Computed values

Q: What does r²SCAN+rVV10 give for rubidium manganese scandium sulfide (RbMn2ScS4) (space group #67)?
A: The maximal altermagnetic spin-splitting energy is 0.45 eV, the avg. altermagnetic splitting ΔE_avg is 0.183 eV and the energy of the lowest non-altermagnetic order relative to the lowest altermagnetic order is 0.6 meV per magnetic atom.

Task: estimate the r²SCAN+U result for SmMoO3 (space group R3c).
Answer: maximal altermagnetic spin-splitting energy 0.15 eV and energy of the lowest non-altermagnetic order relative to the lowest altermagnetic order 18.6 meV per magnetic atom

Task: estimate the r²SCAN result for Mn6CuAsTe5 (space group #38).
Answer: maximal altermagnetic spin-splitting energy 0.84 eV, avg. altermagnetic splitting ΔE_avg 0.193 eV and energy of the lowest non-altermagnetic order relative to the lowest altermagnetic order 22.1 meV per magnetic atom

Task: estimate the r²SCAN+U result for ordered Ba0.5Sr0.5Fe2O4 (space group #162).
Answer: maximal altermagnetic spin-splitting energy 0.08 eV and energy of the lowest non-altermagnetic order relative to the lowest altermagnetic order 0.1 meV per magnetic atom

Task: estimate the r²SCAN+rVV10 result for cupric chloride (CuCl2) (space group #29).
Answer: maximal altermagnetic spin-splitting energy 0.08 eV, avg. altermagnetic splitting ΔE_avg 0.008 eV and energy of the lowest non-altermagnetic order relative to the lowest altermagnetic order 1.0 meV per magnetic atom

Task: estimate the r²SCAN+U result for magnesium manganese(III) oxide (MgMn2O4) (space group #141).
Answer: maximal altermagnetic spin-splitting energy 0.31 eV and avg. altermagnetic splitting ΔE_avg 0.078 eV

Task: estimate the r²SCAN result for CoLa2O3F3 (space group #15).
Answer: maximal altermagnetic spin-splitting energy 0.11 eV, avg. altermagnetic splitting ΔE_avg 0.013 eV and energy of the lowest non-altermagnetic order relative to the lowest altermagnetic order 0.0 meV per magnetic atom

Task: estimate the r²SCAN+U result for lead nickelate (PbNiO3) (space group #62).
Answer: maximal altermagnetic spin-splitting energy 0.21 eV, avg. altermagnetic splitting ΔE_avg 0.021 eV and energy of the lowest non-altermagnetic order relative to the lowest altermagnetic order 13.2 meV per magnetic atom

Task: estimate the r²SCAN result for LiMnF3 (space group R3c).
Answer: maximal altermagnetic spin-splitting energy 0.03 eV and energy of the lowest non-altermagnetic order relative to the lowest altermagnetic order 8.2 meV per magnetic atom

Task: estimate the r²SCAN result for MnIBr (space group Pmn21).
Answer: maximal altermagnetic spin-splitting energy 0.25 eV, avg. altermagnetic splitting ΔE_avg 0.061 eV and energy of the lowest non-altermagnetic order relative to the lowest altermagnetic order 15.7 meV per magnetic atom

Task: estimate the r²SCAN result for Ca2LuRuO6 (space group Pna21).
Answer: maximal altermagnetic spin-splitting energy 0.09 eV, avg. altermagnetic splitting ΔE_avg 0.013 eV and energy of the lowest non-altermagnetic order relative to the lowest altermagnetic order 6.5 meV per magnetic atom

Q: What does r²SCAN+U+rVV10 give for tungsten(V) oxytrichloride (WOCl3) (space group #113)?
A: The maximal altermagnetic spin-splitting energy is 0.03 eV, the avg. altermagnetic splitting ΔE_avg is 0.006 eV and the energy of the lowest non-altermagnetic order relative to the lowest altermagnetic order is 0.4 meV per magnetic atom.

Task: estimate the r²SCAN result for sodium manganese molybdenum nitride (Na2Mn2MoN4) (space group #121).
Answer: maximal altermagnetic spin-splitting energy 0.75 eV, avg. altermagnetic splitting ΔE_avg 0.289 eV and energy of the lowest non-altermagnetic order relative to the lowest altermagnetic order 0.9 meV per magnetic atom

Q: What does r²SCAN+U give for nickel gallium vanadium oxide (NiGaVO5) (space group #15)?
A: The maximal altermagnetic spin-splitting energy is 0.24 eV, the avg. altermagnetic splitting ΔE_avg is 0.052 eV and the energy of the lowest non-altermagnetic order relative to the lowest altermagnetic order is -0.1 meV per magnetic atom.

Task: estimate the r²SCAN+rVV10 result for cesium silver fluoride (CsAg2F5) (space group #109).
Answer: maximal altermagnetic spin-splitting energy 0.20 eV, avg. altermagnetic splitting ΔE_avg 0.031 eV and energy of the lowest non-altermagnetic order relative to the lowest altermagnetic order 30.6 meV per magnetic atom

Task: estimate the r²SCAN result for lanthanum scandium chromium oxide (La2ScCrO6) (space group #15).
Answer: maximal altermagnetic spin-splitting energy 0.25 eV, avg. altermagnetic splitting ΔE_avg 0.027 eV and energy of the lowest non-altermagnetic order relative to the lowest altermagnetic order 8.0 meV per magnetic atom